Computed values

Task: estimate the vdW-DF-cx result for tetragonal Cu2 Se2 Tl1 (#139).
Answer: cell volume (10 atoms) 211.5 Å³ and volume per atom 21.15 Å³

Task: estimate the DFT (r2SCAN) result for orthorhombic Ag2 Sc7 Te2 (#44).
Answer: conventional cell volume 513.5 Å³ and number of atoms in the cell 22

Task: estimate the DFT (PBEsol) result for orthorhombic Au1 Cu1 In8 (#21).
Answer: volume of the conventional unit cell (Z = 2) 465.1 Å³

Q: What does SCAN give for rhombohedral Al1 Bi2 O6 Sc1 (#146)?
A: The volume of the unit cell (hexagonal axes, 30 atoms) is 368.8 Å³.

Task: estimate the HSEsol result for tetragonal Au1 Os2 Y3 (#123).
Answer: volume of the conventional unit cell (6 atoms) 120.9 Å³

Task: estimate the DFT (r2SCAN) result for rhombohedral In1 S1 Zr2 (#160).
Answer: unit-cell volume (hexagonal axes, Z = 3) 249.8 Å³

Task: estimate the r2SCAN+rVV10 result for monoclinic Cs4 Re6 Se13 (#15).
Answer: unit cell volume 2561 Å³, number of formula units Z 4 and volume per atom 27.84 Å³

Task: estimate the DFT (r2SCAN) result for tetragonal Cd1 Li1 Na1 O4 Ti1 (#82).
Answer: unit cell volume (16 atoms) 213.1 Å³ and volume per atom 13.32 Å³